Calculated properties

Within r²SCAN, La₆HfO₁₂ (R3̄, rhombohedral) is found to have a net magnetic moment μ of 0.11 Bohr magnetons per atom.
The (101̄0) surface of Mn₂Ge (P6₃/mmc, hexagonal) (3.6-Å-thick slab) was studied in r²SCAN, where its net magnetic moment μ equals 2.46 Bohr magnetons per atom.